First-principles data

1. Hg-1223 (Hg-1223): r2SCAN energy above hull 2 meV/atom, cohesive energy 4.61 eV/atom, density 6.11 g/cm³, formation energy with spin-orbit coupling -1.921 eV/atom
2. Ag2CdSiSe2S2 (space group C2): r2SCAN bulk over shear modulus 3.54, longitudinal sound speed 3.92 km/s, transverse sound speed 1.77 km/s, mean sound speed 2.00 km/s, Debye temperature 207 K, minimum lattice thermal conductivity 0.50 W/(m K)